- Sc$_{2}$CoGe$_{2}$ (space group C2/m): DFT-r2SCAN cell volume (20 atoms) 339.8 Å³
- SnSi3C4 (space group P-43m): DFT-PBE cell volume 94.24 Å³, number of formula units Z 1, volume per atom 11.78 Å³
- Ca$_{2}$PtSi$_{3}$ (space group Fmmm): DFT-r2SCAN cell volume (48 atoms) 997.0 Å³
- cotunnite SrF$_{2}$: DFT-r2SCAN cell volume 176.2 Å³, number of formula units Z 4
- Ta$_{4}$Ni$_{2}$C (space group Fd$\bar{3}$m): DFT-r2SCAN cell volume 1567 Å³, number of formula units Z 16
- AuAl$_{6}$Si$_{2}$ (space group P$\bar{6}$2m): MS-B86bl cell volume (Z = 1) 150.8 Å³
- LiGaO$_{2}$ (space group P4$_{1}$2$_{1}$2): DFT-PBE cell volume (16 atoms) 185.7 Å³
- SrPtZnAl2 (space group I4mm): optB88-vdW cell volume (10 atoms) 205.7 Å³
- Ba$_{2}$Sr$_{2}$Ag$_{4}$Sb$_{3}$As (space group Cm): DFT-PBEsol (remark: doubtful: it relaxed to a cell whose proportions differ from the given one's by over 8%) cell volume 670.6 Å³, number of formula units Z 2, volume per atom 27.94 Å³
- Rb$_{4}$ZnO$_{3}$ (space group C2/c): DFT-PBE cell volume 771.5 Å³, number of atoms in the cell 32, volume per atom 24.11 Å³
- SrZnSi3 (space group I4mm): OFR2 cell volume (10 atoms) 190.5 Å³, volume per atom 19.05 Å³
- Rh$_{8}$Ag (space group I4/mmm): optPBE-vdW cell volume 267.9 Å³, number of atoms in the cell 18
- Pb$_{2}$PdO$_{3}$ (space group Immm): DFT-PBE cell volume 193.1 Å³, number of formula units Z 2
- natrochalcite NaCu$_{2}$H$_{3}$S$_{2}$O$_{10}$: DFT-r2SCAN cell volume 356.4 Å³, number of atoms in the cell 36
- Ba$_{6}$As$_{3}$N (space group R$\bar{3}$): r2SCAN+rVV10 cell volume (hexagonal axes, 60 atoms) 2278 Å³
- Mn$_{2}$InGe (space group P4/mmm): DFT-r2SCAN (remark: doubtful: it relaxed to a cell whose proportions differ from the given one's by over 8%) cell volume (Z = 1) 68.35 Å³, volume per atom 17.09 Å³
- HfCoPdSi$_{2}$ (space group Cmme): DFT-PBEsol cell volume (Z = 4) 282.9 Å³
- Y$_{2}$SbTe (space group R$\bar{3}$m): DFT-PBEsol cell volume (hexagonal axes, Z = 3) 341.6 Å³
- RePd$_{2}$Co (space group I4/mmm): PET-OMat-S (machine-learned potential) cell volume (8 atoms) 110.7 Å³
- In$_{2}$Al$_{4}$AsSb$_{5}$ (space group P3m1): mBEEF cell volume (Z = 1) 360.0 Å³
- Ba2Zn2SiAl (space group P-6m2): DFT-r2SCAN cell volume 170.6 Å³, number of atoms in the cell 6
- CdIn$_{2}$SnAs$_{4}$ (space group I$\bar{4}$2m): r2SCAN+rVV10 cell volume 449.0 Å³, number of atoms in the cell 16
- Ag$_{2}$BiO$_{3}$ (space group Pc): DFT-PBEsol cell volume 360.0 Å³, number of atoms in the cell 24
- Pt$_{2}$HfO$_{6}$ (space group Pnnm): DFT-r2SCAN cell volume 204.7 Å³, number of formula units Z 2
- CaNb2CN2 (space group P-3m1): DFT-PBE cell volume (6 atoms) 71.52 Å³
- B$_{2}$Al$_{2}$N$_{3}$As (space group Cmm2): DFT-HSE06 cell volume (16 atoms) 163.6 Å³, volume per atom 10.22 Å³
- In$_{4}$N$_{2}$AsSb (space group P3m1): MACE-MPA-0 (machine-learned potential) cell volume 187.9 Å³, number of formula units Z 1
- Cd$_{3}$S$_{2}$Te (space group Imm2): DFT-PBEsol cell volume 330.3 Å³, number of atoms in the cell 12, volume per atom 27.52 Å³
- K4Co7O16 (space group P21): PET-OMat-S (machine-learned potential) cell volume (Z = 2) 695.1 Å³
- CaBe$_{3}$ (space group P6$_{3}$/mmc): DFT-PBEsol cell volume (Z = 2) 124.1 Å³
- Ni$_{2}$TiO$_{4}$ (space group Fd$\bar{3}$m): r2SCAN+U cell volume (Z = 8) 582.4 Å³
- Ta$_{3}$O$_{7}$F (space group Cmmm): r2SCANh cell volume 309.8 Å³, number of atoms in the cell 22